- PdCuO<sub>2</sub> in P2/m, no. 10, start: r²SCAN+U: G0W0 from r²SCAN+U CBM exchange splitting (G0W0, r²SCAN+U starting point) 0.00 eV, exchange splitting of the valence band maximum from G₀W₀ on top of r²SCAN+U 0.00 eV